Simulation summary

## ScTeS2 [P21/m]
r2SCAN+D3(BJ) results
unit cell volume: 168.0 Å³
number of formula units Z: 2

## Si6C5Ge [P3m1]
r2SCAN+rVV10 results
cell volume (12 atoms): 147.1 Å³

## ZrRh2 [P63/mmc]
hybrid DFT (HSE06) results
unit-cell volume (Z = 2): 95.09 Å³

## BaIn2GeS6 [P1]
r2SCAN+rVV10 results
cell volume: 253.3 Å³
number of atoms in the cell: 10